{"compound": "Au2AgSi", "space_group": "#166", "method": "hybrid DFT (HSE06)", "average DOS within approximately ±0.2 eV of the Fermi level [states/eV per atom]": 0.291, "Fermi-surface average of vF [10⁵ m/s]": 9.721}
{"compound": "Ti2TaMn", "space_group": "#123", "system": "(110) surface, 4.2 Å thick", "method": "DFT (r2SCAN)", "average DOS within approximately ±0.2 eV of the Fermi level [states/eV per atom]": 1.070}
{"compound": "CaIn3Bi2", "space_group": "#15", "system": "(001) surface, 13.4 Å thick", "method": "hybrid DFT (HSE06)", "remark": "doubtful", "average DOS within approximately ±0.2 eV of the Fermi level [states/eV per atom]": 0.361}
{"compound": "Sr2Pt2In", "space_group": "#71", "method": "DFT (PBEsol)", "average DOS within approximately ±0.2 eV of the Fermi level [states/eV per atom]": 0.550, "ħω_p (directional average) [eV]": 4.078, "product of resistivity and electron mean free path, averaged over directions [10⁻¹⁶ Ω m²]": 17.72}